Calculated properties

We ran r2SCAN on Fe–Co–Zr metallic glass (51 at.% Fe, 34 at.% Co and 15 at.% Zr) (remark: a learned potential made the glass) and found that its phonon heat capacity Cv(100 K) in the harmonic approximation is 0.231 J g⁻¹ K⁻¹, its phonon heat capacity Cv(150 K) in the harmonic approximation is 0.305 J g⁻¹ K⁻¹, its phonon heat capacity Cv(200 K) in the harmonic approximation is 0.342 J g⁻¹ K⁻¹, its phonon heat capacity Cv(250 K) in the harmonic approximation is 0.361 J g⁻¹ K⁻¹, its phonon heat capacity Cv(300 K) in the harmonic approximation is 0.373 J g⁻¹ K⁻¹ and its phonon heat capacity Cv(400 K) in the harmonic approximation is 0.385 J g⁻¹ K⁻¹. We ran r²SCAN+rVV10 on a-AlYOx (Al:Y = 69:31) (remark: a learned potential made the glass) and found that its phonon heat capacity Cv(100 K) in the harmonic approximation is 0.213 J g⁻¹ K⁻¹, its phonon heat capacity Cv(150 K) in the harmonic approximation is 0.345 J g⁻¹ K⁻¹, its phonon heat capacity Cv(200 K) in the harmonic approximation is 0.457 J g⁻¹ K⁻¹, its phonon heat capacity Cv(250 K) in the harmonic approximation is 0.545 J g⁻¹ K⁻¹, its phonon heat capacity Cv(300 K) in the harmonic approximation is 0.614 J g⁻¹ K⁻¹ and its phonon heat capacity Cv(400 K) in the harmonic approximation is 0.707 J g⁻¹ K⁻¹. When a-ZrLaOx (Zr:La = 92:8) is calculated with r²SCAN+rVV10 (remark: a learned potential made the glass), the phonon heat capacity Cv(100 K) in the harmonic approximation is 0.174 J g⁻¹ K⁻¹, the phonon heat capacity Cv(150 K) in the harmonic approximation is 0.274 J g⁻¹ K⁻¹, the phonon heat capacity Cv(200 K) in the harmonic approximation is 0.351 J g⁻¹ K⁻¹, the phonon heat capacity Cv(250 K) in the harmonic approximation is 0.407 J g⁻¹ K⁻¹, the phonon heat capacity Cv(300 K) in the harmonic approximation is 0.447 J g⁻¹ K⁻¹ and the phonon heat capacity Cv(400 K) in the harmonic approximation is 0.497 J g⁻¹ K⁻¹. We ran r²SCAN+rVV10 on a-Ag–Ge–Sb–Te (13 at.% Ag, 19 at.% Ge, 38 at.% Sb and 30 at.% Te) (remark: a learned potential made the glass) and found that its phonon heat capacity Cv(500 K) in the harmonic approximation is 0.220 J g⁻¹ K⁻¹ and its phonon heat capacity Cv(600 K) in the harmonic approximation is 0.221 J g⁻¹ K⁻¹. When a-SiNH (atomic ratio Si:N:H = 49:11:40, 1.806 g/cm3) is calculated with r²SCAN+rVV10 (remark: a learned potential made the glass), the phonon heat capacity Cv(500 K) in the harmonic approximation is 1.16 J g⁻¹ K⁻¹ and the phonon heat capacity Cv(600 K) in the harmonic approximation is 1.23 J g⁻¹ K⁻¹. When a-Si₀.₆₅Na₀.₃₅Ox is calculated with r²SCAN+rVV10 (remark: a learned potential made the glass), the phonon heat capacity Cv(100 K) in the harmonic approximation is 0.341 J g⁻¹ K⁻¹, the phonon heat capacity Cv(150 K) in the harmonic approximation is 0.500 J g⁻¹ K⁻¹, the phonon heat capacity Cv(200 K) in the harmonic approximation is 0.624 J g⁻¹ K⁻¹, the phonon heat capacity Cv(250 K) in the harmonic approximation is 0.723 J g⁻¹ K⁻¹, the phonon heat capacity Cv(300 K) in the harmonic approximation is 0.805 J g⁻¹ K⁻¹ and the phonon heat capacity Cv(400 K) in the harmonic approximation is 0.927 J g⁻¹ K⁻¹. We ran r²SCAN+rVV10 on a-Zr₀.₃₆Hf₀.₃₅Al₀.₂₉Ox (remark: a learned potential made the glass) and found that its phonon heat capacity Cv(500 K) in the harmonic approximation is 0.471 J g⁻¹ K⁻¹ and its phonon heat capacity Cv(600 K) in the harmonic approximation is 0.489 J g⁻¹ K⁻¹. We ran r2SCAN on nickel-tungsten-boron metallic glass (50 at.% Ni, 30 at.% W and 20 at.% B) (remark: a learned potential made the glass) and found that its phonon heat capacity Cv(100 K) in the harmonic approximation is 0.144 J g⁻¹ K⁻¹, its phonon heat capacity Cv(150 K) in the harmonic approximation is 0.192 J g⁻¹ K⁻¹, its phonon heat capacity Cv(200 K) in the harmonic approximation is 0.220 J g⁻¹ K⁻¹, its phonon heat capacity Cv(250 K) in the harmonic approximation is 0.239 J g⁻¹ K⁻¹, its phonon heat capacity Cv(300 K) in the harmonic approximation is 0.251 J g⁻¹ K⁻¹ and its phonon heat capacity Cv(400 K) in the harmonic approximation is 0.265 J g⁻¹ K⁻¹. When a-Si–C–O–H (11 at.% Si, 69 at.% C, 7 at.% O and 13 at.% H, 2.649 g/cm3) is calculated with r²SCAN+rVV10 (remark: a learned potential made the glass), the phonon heat capacity Cv(100 K) in the harmonic approximation is 0.148 J g⁻¹ K⁻¹, the phonon heat capacity Cv(150 K) in the harmonic approximation is 0.298 J g⁻¹ K⁻¹, the phonon heat capacity Cv(200 K) in the harmonic approximation is 0.457 J g⁻¹ K⁻¹, the phonon heat capacity Cv(250 K) in the harmonic approximation is 0.613 J g⁻¹ K⁻¹, the phonon heat capacity Cv(300 K) in the harmonic approximation is 0.760 J g⁻¹ K⁻¹ and the phonon heat capacity Cv(400 K) in the harmonic approximation is 1.01 J g⁻¹ K⁻¹. We ran r²SCAN+rVV10 on a-As–Sb–Te (38 at.% As, 23 at.% Sb and 39 at.% Te) (remark: a learned potential made the glass) and found that its phonon heat capacity Cv(500 K) in the harmonic approximation is 0.232 J g⁻¹ K⁻¹ and its phonon heat capacity Cv(600 K) in the harmonic approximation is 0.233 J g⁻¹ K⁻¹. We ran r²SCAN+rVV10 on amorphous titanium tellurium oxide (Ti/(Ti+Te) = 0.1) (remark: a learned potential made the glass) and found that its phonon heat capacity Cv(100 K) in the harmonic approximation is 0.189 J g⁻¹ K⁻¹, its phonon heat capacity Cv(150 K) in the harmonic approximation is 0.262 J g⁻¹ K⁻¹, its phonon heat capacity Cv(200 K) in the harmonic approximation is 0.316 J g⁻¹ K⁻¹, its phonon heat capacity Cv(250 K) in the harmonic approximation is 0.356 J g⁻¹ K⁻¹, its phonon heat capacity Cv(300 K) in the harmonic approximation is 0.385 J g⁻¹ K⁻¹ and its phonon heat capacity Cv(400 K) in the harmonic approximation is 0.424 J g⁻¹ K⁻¹. When a-Ge–Sb–Se (17 at.% Ge, 27 at.% Sb and 56 at.% Se) is calculated with r²SCAN+rVV10 (remark: a learned potential made the glass), the phonon heat capacity Cv(500 K) in the harmonic approximation is 0.275 J g⁻¹ K⁻¹ and the phonon heat capacity Cv(600 K) in the harmonic approximation is 0.276 J g⁻¹ K⁻¹. When amorphous Co49B26Fe25 is calculated with r2SCAN (remark: a learned potential made the glass), the phonon heat capacity Cv(500 K) in the harmonic approximation is 0.512 J g⁻¹ K⁻¹ and the phonon heat capacity Cv(600 K) in the harmonic approximation is 0.522 J g⁻¹ K⁻¹. When a-Ge–S (32 at.% Ge and 68 at.% S) is calculated with r²SCAN+rVV10 (remark: a learned potential made the glass), the phonon heat capacity Cv(100 K) in the harmonic approximation is 0.275 J g⁻¹ K⁻¹, the phonon heat capacity Cv(150 K) in the harmonic approximation is 0.365 J g⁻¹ K⁻¹, the phonon heat capacity Cv(200 K) in the harmonic approximation is 0.425 J g⁻¹ K⁻¹, the phonon heat capacity Cv(250 K) in the harmonic approximation is 0.462 J g⁻¹ K⁻¹, the phonon heat capacity Cv(300 K) in the harmonic approximation is 0.486 J g⁻¹ K⁻¹ and the phonon heat capacity Cv(400 K) in the harmonic approximation is 0.513 J g⁻¹ K⁻¹. We ran r²SCAN+rVV10 on a-Ge–Sb–Se (31 at.% Ge, 31 at.% Sb and 38 at.% Se) (remark: a learned potential made the glass) and found that its phonon heat capacity Cv(500 K) in the harmonic approximation is 0.272 J g⁻¹ K⁻¹ and its phonon heat capacity Cv(600 K) in the harmonic approximation is 0.273 J g⁻¹ K⁻¹. We ran r²SCAN+rVV10 on a-Ag–Te–Se (5 at.% Ag, 25 at.% Te and 70 at.% Se) (remark: a learned potential made the glass) and found that its phonon heat capacity Cv(100 K) in the harmonic approximation is 0.210 J g⁻¹ K⁻¹, its phonon heat capacity Cv(150 K) in the harmonic approximation is 0.238 J g⁻¹ K⁻¹, its phonon heat capacity Cv(200 K) in the harmonic approximation is 0.250 J g⁻¹ K⁻¹, its phonon heat capacity Cv(250 K) in the harmonic approximation is 0.257 J g⁻¹ K⁻¹, its phonon heat capacity Cv(300 K) in the harmonic approximation is 0.260 J g⁻¹ K⁻¹ and its phonon heat capacity Cv(400 K) in the harmonic approximation is 0.264 J g⁻¹ K⁻¹. When a-Ga₀.₅₁Ge₀.₂₉W₀.₂Ox is calculated with r²SCAN+rVV10 (remark: a learned potential made the glass; the cells have voids), the phonon heat capacity Cv(500 K) in the harmonic approximation is 0.510 J g⁻¹ K⁻¹ and the phonon heat capacity Cv(600 K) in the harmonic approximation is 0.531 J g⁻¹ K⁻¹. We ran r²SCAN+rVV10 on a-HfSiAlOx (Hf:Si:Al = 85:10:5) (remark: a learned potential made the glass) and found that its phonon heat capacity Cv(100 K) in the harmonic approximation is 0.120 J g⁻¹ K⁻¹, its phonon heat capacity Cv(150 K) in the harmonic approximation is 0.179 J g⁻¹ K⁻¹, its phonon heat capacity Cv(200 K) in the harmonic approximation is 0.227 J g⁻¹ K⁻¹, its phonon heat capacity Cv(250 K) in the harmonic approximation is 0.263 J g⁻¹ K⁻¹, its phonon heat capacity Cv(300 K) in the harmonic approximation is 0.291 J g⁻¹ K⁻¹ and its phonon heat capacity Cv(400 K) in the harmonic approximation is 0.327 J g⁻¹ K⁻¹. We ran r²SCAN+rVV10 on a-Si₀.₅Sr₀.₂₇Al₀.₂₃Ox (remark: a learned potential made the glass) and found that its phonon heat capacity Cv(100 K) in the harmonic approximation is 0.250 J g⁻¹ K⁻¹, its phonon heat capacity Cv(150 K) in the harmonic approximation is 0.370 J g⁻¹ K⁻¹, its phonon heat capacity Cv(200 K) in the harmonic approximation is 0.467 J g⁻¹ K⁻¹, its phonon heat capacity Cv(250 K) in the harmonic approximation is 0.547 J g⁻¹ K⁻¹, its phonon heat capacity Cv(300 K) in the harmonic approximation is 0.612 J g⁻¹ K⁻¹ and its phonon heat capacity Cv(400 K) in the harmonic approximation is 0.707 J g⁻¹ K⁻¹. We ran r²SCAN+rVV10 on amorphous Ge42Si14Te27Se17 (remark: a learned potential made the glass) and found that its phonon heat capacity Cv(100 K) in the harmonic approximation is 0.200 J g⁻¹ K⁻¹, its phonon heat capacity Cv(150 K) in the harmonic approximation is 0.241 J g⁻¹ K⁻¹, its phonon heat capacity Cv(200 K) in the harmonic approximation is 0.263 J g⁻¹ K⁻¹, its phonon heat capacity Cv(250 K) in the harmonic approximation is 0.275 J g⁻¹ K⁻¹, its phonon heat capacity Cv(300 K) in the harmonic approximation is 0.283 J g⁻¹ K⁻¹ and its phonon heat capacity Cv(400 K) in the harmonic approximation is 0.291 J g⁻¹ K⁻¹. We ran r²SCAN+rVV10 on amorphous Si36Ca35Al29 oxide (remark: a learned potential made the glass) and found that its phonon heat capacity Cv(100 K) in the harmonic approximation is 0.283 J g⁻¹ K⁻¹, its phonon heat capacity Cv(150 K) in the harmonic approximation is 0.440 J g⁻¹ K⁻¹, its phonon heat capacity Cv(200 K) in the harmonic approximation is 0.565 J g⁻¹ K⁻¹, its phonon heat capacity Cv(250 K) in the harmonic approximation is 0.665 J g⁻¹ K⁻¹, its phonon heat capacity Cv(300 K) in the harmonic approximation is 0.744 J g⁻¹ K⁻¹ and its phonon heat capacity Cv(400 K) in the harmonic approximation is 0.858 J g⁻¹ K⁻¹. When molybdenum-boron metallic glass (70 at.% Mo and 30 at.% B) is calculated with r2SCAN (remark: a learned potential made the glass), the phonon heat capacity Cv(500 K) in the harmonic approximation is 0.329 J g⁻¹ K⁻¹ and the phonon heat capacity Cv(600 K) in the harmonic approximation is 0.336 J g⁻¹ K⁻¹. We ran r²SCAN+rVV10 on amorphous Al58Si42 oxynitride with 50% N (remark: a learned potential made the glass) and found that its phonon heat capacity Cv(500 K) in the harmonic approximation is 0.988 J g⁻¹ K⁻¹ and its phonon heat capacity Cv(600 K) in the harmonic approximation is 1.05 J g⁻¹ K⁻¹. We ran r²SCAN+rVV10 on amorphous Ge22Sb20S39Se19 (remark: a learned potential made the glass) and found that its phonon heat capacity Cv(500 K) in the harmonic approximation is 0.357 J g⁻¹ K⁻¹ and its phonon heat capacity Cv(600 K) in the harmonic approximation is 0.360 J g⁻¹ K⁻¹.